DFT results

DFT-r2SCAN run on K3ZnF6 (P21/c) finished: unit cell volume = 325.6 Å³, number of formula units Z = 2
DFT-HSE06 run on La4Sn3 (#220) finished: cell volume = 950.6 Å³, number of atoms in the cell = 28
DFT-PBEsol run on Y3Zn4Al2 (#12) finished: unit cell volume (18 atoms) = 356.5 Å³, volume per atom = 19.80 Å³
r2SCAN+D3(BJ)-ATM run on La2YF3Br6 (C2/m) finished: unit cell volume = 736.4 Å³, number of formula units Z = 2
rVV10 run on tetragonal H4NI finished: volume of the conventional unit cell (Z = 2) = 162.4 Å³
r2SCAN+rVV10 run on RbCdBi (#129) finished: volume of the conventional unit cell = 211.9 Å³, number of formula units Z = 2
DFT-r2SCAN run on SnNb2O6 (#15) finished: unit cell volume (Z = 4) = 469.1 Å³, volume per atom = 13.03 Å³
SevenNet-0+D3(BJ) (machine-learned potential) run on Cs3Rb2AuSb2 (#166) finished: unit cell volume (hexagonal axes, Z = 3) = 1009 Å³
HSE12 run on Ir4Cu3 (#146) finished: conventional cell volume (hexagonal axes, 21 atoms) = 276.5 Å³, volume per atom = 13.17 Å³
DFT-r2SCAN run on Mn4C (#221) finished: unit-cell volume (5 atoms) = 61.23 Å³
DFT-r2SCAN run on SrMnZrN3 (#11) finished: unit-cell volume (Z = 2) = 185.0 Å³, volume per atom = 15.42 Å³
SCAN0 run on Mg4SnGeO8 (F-43m) finished: volume of the unit cell = 582.8 Å³, number of formula units Z = 4
rev-vdW-DF2 run on CsC2 (I4/mmm) finished: volume of the unit cell = 171.3 Å³, number of atoms in the cell = 6, volume per atom = 28.54 Å³
DFT-HSE06 run on Cu5ZnSe (#123) finished: unit cell volume = 98.67 Å³, number of atoms in the cell = 7
BEEF-vdW run on InB4N2Sb3 (#160) finished: unit cell volume (hexagonal axes) = 477.6 Å³, number of atoms in the cell = 30, volume per atom = 15.92 Å³
optPBE-vdW run on Fe6Pt4NiPd (#139) finished: volume of the conventional unit cell = 329.2 Å³, number of atoms in the cell = 24